DFT results

According to r²SCAN, Fe<sub>3</sub>Pt (I4/mmm) has an energy above the convex hull of 53 meV/atom, an E<sub>coh</sub> per atom of 5.07 eV/atom, a N(E<sub>F</sub>) of 0.68 per eV per atom, a bare electronic specific heat coefficient γ of 6.44 mJ/(mol K²), a ρ<sub>calc</sub> of 11.45 g/cm3 and a formation energy with SOC of -0.152 eV/atom.
At the r²SCAN level, Li<sub>8</sub>AuCd<sub>3</sub> (Cm) shows an energy above the convex hull of 15 meV/atom, an E<sub>coh</sub> per atom of 1.87 eV/atom, a N(E<sub>F</sub>) of 0.35 per eV per atom, a bare electronic specific heat coefficient γ of 10.0 mJ/(mol K²), a ρ<sub>calc</sub> of 4.68 g/cm3 and a formation energy with SOC of -0.264 eV/atom.
According to r2SCAN+rVV10, Ag<sub>4</sub>SnTe<sub>5</sub> (I4/m) has an energy above the convex hull of 37 meV/atom, an E<sub>coh</sub> per atom of 2.95 eV/atom, a N(E<sub>F</sub>) of 0.51 per eV per atom, a bare electronic specific heat coefficient γ of 12.0 mJ/(mol K²), a ρ<sub>calc</sub> of 7.77 g/cm3 and a formation energy with SOC of -0.081 eV/atom.
According to r²SCAN, BaPt<sub>4</sub>Zn<sub>6</sub> (P-6m2) has an energy above the convex hull of 64 meV/atom, an E<sub>coh</sub> per atom of 3.61 eV/atom, a N(E<sub>F</sub>) of 0.36 per eV per atom, a bare electronic specific heat coefficient γ of 9.2 mJ/(mol K²), a ρ<sub>calc</sub> of 11.3 g/cm3 and a formation energy with SOC of -0.530 eV/atom.
According to r²SCAN, Sr<sub>2</sub>Rh<sub>3</sub>Si (R-3m) has an energy above the convex hull of 50 meV/atom, an E<sub>coh</sub> per atom of 4.65 eV/atom, a N(E<sub>F</sub>) of 0.46 per eV per atom, a bare electronic specific heat coefficient γ of 6.48 mJ/(mol K²) and a ρ<sub>calc</sub> of 7.66 g/cm3.
At the r²SCAN level, MoNi (Cmcm) shows an energy above the convex hull of 58 meV/atom, an E<sub>coh</sub> per atom of 5.12 eV/atom, a N(E<sub>F</sub>) of 0.78 per eV per atom, a bare electronic specific heat coefficient γ of 3.70 mJ/(mol K²) and a ρ<sub>calc</sub> of 9.96 g/cm3.
According to r²SCAN, dihafnium selenide (Hf2Se) (P6<sub>3</sub>/mmc) has an energy above the convex hull of 0.0 meV/atom, an E<sub>coh</sub> per atom of 6.02 eV/atom, a N(E<sub>F</sub>) of 0.35 per eV per atom, a bare electronic specific heat coefficient γ of 2.49 mJ/(mol K²), a ρ<sub>calc</sub> of 11.56 g/cm3 and a formation energy with SOC of -0.931 eV/atom.
At the r²SCAN level, MgZrTi (P4/nmm) shows an energy above the convex hull of 31 meV/atom, an E<sub>coh</sub> per atom of 4.01 eV/atom, a N(E<sub>F</sub>) of 0.98 per eV per atom, a bare electronic specific heat coefficient γ of 6.90 mJ/(mol K²) and a ρ<sub>calc</sub> of 4.33 g/cm3.
At the r²SCAN level, ScMg<sub>2</sub>In<sub>3</sub> (P-1) shows an energy above the convex hull of 87 meV/atom, an E<sub>coh</sub> per atom of 2.69 eV/atom, a N(E<sub>F</sub>) of 0.48 per eV per atom, a bare electronic specific heat coefficient γ of 6.78 mJ/(mol K²) and a ρ<sub>calc</sub> of 5.32 g/cm3.
At the r²SCAN level, YZrFe<sub>4</sub> (F-43m) shows an energy above the convex hull of 34 meV/atom, an E<sub>coh</sub> per atom of 4.82 eV/atom, a N(E<sub>F</sub>) of 0.31 per eV per atom, a bare electronic specific heat coefficient γ of 4.44 mJ/(mol K²) and a ρ<sub>calc</sub> of 7.09 g/cm3.
According to r²SCAN, Sc<sub>2</sub>MoPt<sub>9</sub> (P4/mmm) has an energy above the convex hull of 27 meV/atom, an E<sub>coh</sub> per atom of 6.23 eV/atom, a N(E<sub>F</sub>) of 0.40 per eV per atom, a bare electronic specific heat coefficient γ of 11.3 mJ/(mol K²), a ρ<sub>calc</sub> of 17.2 g/cm3 and a formation energy with SOC of -0.802 eV/atom.
At the r²SCAN level, Ta5Nb2Co6 (R-3m) shows an energy above the convex hull of 40 meV/atom, an E<sub>coh</sub> per atom of 6.37 eV/atom, a N(E<sub>F</sub>) of 0.89 per eV per atom, a bare electronic specific heat coefficient γ of 27.2 mJ/(mol K²), a ρ<sub>calc</sub> of 12.94 g/cm3 and a formation energy with SOC of -0.147 eV/atom.